DFT results

formula & symmetry & method & plasma frequency [eV] & root-mean-square Fermi velocity [×10⁵ m/s] & resistivity–mean free path product (ρλ) [×10⁻¹⁶ Ω m²] & minimum plasma frequency [eV] & highest plasma frequency ω$_{p}$ in any direction [eV] & resistivity–mean free path product along the best axis [×10⁻¹⁶ Ω m²] \\
\hline
NiPt$_{2}$In$_{4}$ & R$\bar{3}$m & r²SCAN & 5.94 & 7.35 & 10.7 & 5.56 & 6.12 & 10.5 \\